Simulation summary

Within DFT-r2SCAN, V$_{3}$W (Fm$\bar{3}$m, cubic) is found to have an elastic tensor component C$_{11}$ of 300 GPa, an elastic tensor component C$_{12}$ of 134 GPa and an elastic tensor component C$_{44}$ of 44.5 GPa.
Bi$_{2}$In$_{2}$Sn (C2/m, monoclinic) was studied in r2SCAN+rVV10, where its elastic tensor component C$_{44}$ equals 3.0 GPa, its elastic tensor component C$_{55}$ equals 2.4 GPa, its elastic tensor component C$_{66}$ equals 10.3 GPa, its elastic tensor component C$_{15}$ equals -3.0 GPa, its elastic tensor component C$_{25}$ equals 2.1 GPa and its elastic tensor component C$_{35}$ equals 2.5 GPa.
Within r2SCAN+U, Ba$_{2}$NiO$_{6}$W (Fm$\bar{3}$m, cubic) is found to have an elastic tensor component C$_{11}$ of 221 GPa, an elastic tensor component C$_{12}$ of 106 GPa and an elastic tensor component C$_{44}$ of 93.0 GPa.
Within r2SCAN+U, AlMo$_{3}$O$_{14}$Sr$_{6}$ (C2, monoclinic) is found to have an elastic tensor component C$_{44}$ of 66.2 GPa, an elastic tensor component C$_{55}$ of 101 GPa, an elastic tensor component C$_{66}$ of 68.3 GPa, an elastic tensor component C$_{15}$ of 3.3 GPa, an elastic tensor component C$_{25}$ of -2.7 GPa and an elastic tensor component C$_{35}$ of 10.6 GPa.
IrN$_{2}$Sr$_{2}$ (I4/mmm, tetragonal) was studied in DFT-r2SCAN, where its elastic tensor component C$_{11}$ equals 120 GPa, its elastic tensor component C$_{12}$ equals 46.2 GPa, its elastic tensor component C$_{13}$ equals 41.7 GPa, its elastic tensor component C$_{33}$ equals 206 GPa, its elastic tensor component C$_{44}$ equals 33.1 GPa and its elastic tensor component C$_{66}$ equals 53.7 GPa.
Na3VO4·3H2O (R3) was studied in DFT-r2SCAN, where its elastic tensor component C$_{15}$ equals 7.9 GPa.
Ca2Rh3AlSi4 (P-4m2) was studied in DFT-r2SCAN, where its elastic tensor component C$_{11}$ equals 155 GPa, its elastic tensor component C$_{12}$ equals 98.0 GPa, its elastic tensor component C$_{13}$ equals 108 GPa, its elastic tensor component C$_{33}$ equals 191 GPa, its elastic tensor component C$_{44}$ equals 53.6 GPa and its elastic tensor component C$_{66}$ equals 33.8 GPa.
Within DFT-r2SCAN, V5Cr4Au (P4/mmm) is found to have an elastic tensor component C$_{11}$ of 240 GPa, an elastic tensor component C$_{12}$ of 58.5 GPa, an elastic tensor component C$_{13}$ of 94.8 GPa, an elastic tensor component C$_{33}$ of 242 GPa, an elastic tensor component C$_{44}$ of 40.3 GPa and an elastic tensor component C$_{66}$ of 54.7 GPa.
As$_{4}$Cu$_{4}$La$_{3}$O$_{2}$ (I4/mmm, tetragonal) was studied in DFT-r2SCAN, where its elastic tensor component C$_{11}$ equals 170 GPa, its elastic tensor component C$_{12}$ equals 45.1 GPa, its elastic tensor component C$_{13}$ equals 66.9 GPa, its elastic tensor component C$_{33}$ equals 108 GPa, its elastic tensor component C$_{44}$ equals 41.5 GPa and its elastic tensor component C$_{66}$ equals 46.2 GPa.
Within DFT-r2SCAN, CaCuF$_{6}$ (P$\bar{1}$, triclinic) is found to have an elastic tensor component C$_{24}$ of -6.9 GPa, an elastic tensor component C$_{25}$ of 5.5 GPa, an elastic tensor component C$_{26}$ of 1.0 GPa, an elastic tensor component C$_{34}$ of 18.5 GPa, an elastic tensor component C$_{35}$ of -7.7 GPa and an elastic tensor component C$_{36}$ of -5.1 GPa.
HNaO (P2$_{1}$/m, monoclinic) was studied in r2SCAN+rVV10, where its elastic tensor component C$_{44}$ equals 25.2 GPa, its elastic tensor component C$_{55}$ equals 26.5 GPa, its elastic tensor component C$_{66}$ equals 32.8 GPa, its elastic tensor component C$_{15}$ equals 5.4 GPa, its elastic tensor component C$_{25}$ equals -9.1 GPa and its elastic tensor component C$_{35}$ equals 13.2 GPa.
Within DFT-r2SCAN, Al$_{2}$CoIr$_{2}$MnTi$_{2}$ (P$\bar{4}$m2, tetragonal) is found to have an elastic tensor component C$_{11}$ of 327 GPa, an elastic tensor component C$_{12}$ of 64.3 GPa, an elastic tensor component C$_{13}$ of 143 GPa, an elastic tensor component C$_{33}$ of 203 GPa, an elastic tensor component C$_{44}$ of 134 GPa and an elastic tensor component C$_{66}$ of 56.3 GPa.